Calculated properties

| Formula | Space group | System | Method | Remark | Result |
|---|---|---|---|---|---|
| ThLi2O3 | Cmmm, no. 65 | - | hybrid DFT (HSE06) | - | calculated direct band gap 4.99 eV; calculated band-gap energy (incl. SOC) 4.76 eV |
| UMnPbSrO6 | Pc, no. 7 | - | r²SCAN+U | - | V/N 14 Å^3/atom |
| Mn2Bi3 | R-3c | - | DFT (r2SCAN) | - | electric field gradient Vzz at Mn -1.73 ×10²¹ V/m²; electric field gradient asymmetry η at the manganese nucleus 0.00; size of the Mn NMR quadrupolar coupling CQ 13.8 MHz; position of the highest-frequency peak in the manganese NQR spectrum 4.15 MHz; electric field gradient Vzz at Bi 50.7 ×10²¹ V/m²; electric field gradient asymmetry η at the bismuth nucleus 0.52 |
| AuCaAs | P-62m, no. 189 | - | LDA (VWN) | doubtful | DOS near EF (about ±0.2 eV) 0.127 states/eV per atom |
| AlNdBa2O5 | P21, no. 4 | - | DFT (r2SCAN) | - | rms displacement of Al along the a axis at 298 K 0.075 angstrom; √⟨u_b²⟩ of Al at 298 K 0.077 angstrom; u_rms,∥c(Al, 298 K) 0.070 angstrom; rms displacement of O along the a axis at 298 K 0.114 angstrom; √⟨u_b²⟩ of O at 298 K 0.127 angstrom; u_rms,∥c(O, 298 K) 0.109 angstrom |
| Cu6As4S9 | P1 | Fe on As's site, site 1a at 0.87 0.29 0.37 | hybrid DFT (HSE06) | - | E(−/2−) - E_VBM 0.72 eV; E_CBM - E(−/2−) 0.39 eV |
| W2MoTe2S4 | P-6m2 | - | r²SCAN+rVV10 shifted to the HSE06 gap | - | calculated energy difference ΔE (absorption onset minus band gap) 1.02 eV; direct absorption edge (α = 10 μm⁻¹) 1.29 eV; coefficient of direct absorption for 589 nm light 19 per μm; maximum theoretical PV efficiency for a 0.5-micrometer-thick absorber (direct absorption only) 0.4 % |
| Ta2AgLiO6 | R3, no. 146 | - | vdW-DF-cx | - | calculated bandgap 2.2 eV |
| SrGeSe2 | Pmn21 | - | r²SCAN+rVV10 shifted to the HSE06 gap | - | RI (long-wavelength limit) 3.04; optical dielectric constant 9.26; refractive index at 589 nm 3.39; optical birefringence (λ → ∞) 0.281; birefringence value (Δn) at λ = 589 nm 0.763; direct absorption edge (α = 1 μm⁻¹) 1.62 eV |
| Al2ZnO4 spinel | Fd-3m, no. 227 | - | GW (G₀W₀@r²SCAN) | - | calculated Eg (direct) 6.894 eV |
| Ir3RhLa2Si4 | P-4m2, no. 115 | - | DFT (r2SCAN) | - | occupation n_5d per Ir atom 8.1; DOS-weighted average of E − EF over occupied Ir 5d states -3.24 eV; occupation n_3p per Si atom 2.7; DOS-weighted average of E − EF over occupied Si 3p states -3.91 eV |
| RhMn3Hf4 | P2/m, no. 10 | - | DFT (r2SCAN) | - | modulus of rigidity (G) 48.3 GPa; modulus of elasticity in tension 126 GPa; Poisson's ratio σ 0.30; crystallographic density Dx 11.6 g/cc; bulk modulus −V(∂P/∂V) 104 GPa; universal elastic anisotropy index 1.5 |
| VN3S2Br2 | P-1, no. 2 | - | r²SCAN+rVV10 | - | electron DOS effective mass 11 m_e; effective density of states for electrons at T = 300 K 9.4e+20 cm⁻³; energy distance from the lowest conduction band to the next 0.01 eV; mh 2.7 m_e; m*_DOS,h 4.0 m_e; effective density of states at the valence band edge at 300 K 2e+20 cm⁻³ |
| Pd3Cu | I4/mmm | - | DFT (r2SCAN) | - | magnetization 0.13 T; spin polarization at the Fermi level -50 % |
| NiPt4Fe4 | I4/mmm, no. 139 | (100) face, 4.0 Å slab | hybrid DFT (HSE06) | - | calculated bandgap 0.0 eV |
| ordered AlSb0.5As0.5 | P4/mmm, no. 123 | +1.2% axial strain in the [110] direction | hybrid DFT (HSE06) | without LO-TO splitting | maximum zone-center phonon frequency (no LO-TO splitting) 264 1/cm |
| CsSbH2Cl8 | P-1 | Cl vacancy, site 2i at 0.45 0.22 0.11 | hybrid DFT (HSE06) | - | E(+/0) - E_VBM 2.24 eV; E_CBM - E(+/0) 1.15 eV; E(0/−) - E_VBM 2.54 eV; E_CBM - E(0/−) 0.85 eV |
| ZnNi2La2 | Cmmm, no. 65 | - | DFT (r2SCAN) | - | bulk modulus B 62 GPa |
| olivine FeLiPO4 | - | - | hybrid DFT (HSE06) | - | calculated bandgap 4.2 eV |
| RuBaF6 | R-3m, no. 166 | - | hybrid DFT (HSE06) | - | calculated direct band gap 2.55 eV |
| Mg3Ni4Ge4 | Immm | - | DFT (r2SCAN) | - | bare conduction-electron plasma energy Ep 4.62 eV; minimum Drude plasma frequency over polarization directions 4.13 eV; lowest plasmon excitation energy 16.90 eV; quasi-static Q_LSPR (−ε1/ε2) at 633 nm 0.01; total solar absorptance of an opaque surface 42 %; daylight transmission at 10 nm thickness 26 % |
| ordered Mg0.5Zn0.5Se | P-4m2, no. 115 | +1.5% isotropic strain within the (001) plane | WC | - | calculated bandgap 1.7 eV |
| Sc6Sb3TeSe2 | C2/m, no. 12 | - | DFT (r2SCAN) | - | bare conduction-electron plasma energy Ep 3.91 eV; minimum Drude plasma frequency over polarization directions 3.73 eV; lowest plasmon excitation energy 16.58 eV; total solar absorptance of an opaque surface 59 %; daylight transmission at 10 nm thickness 42 %; hyperbolic spectral bandwidth Δ(ħω) 0.00 eV |
| MnPt6Al5 | C2/m | - | DFT (r2SCAN) | - | PDOS(EF) of manganese 3d orbitals per eV per atom of Mn 0.30; PDOS(EF) of platinum 5d orbitals per eV per atom of Pt 0.20; PDOS(EF) of aluminum 3p orbitals per eV per atom of Al 0.21 |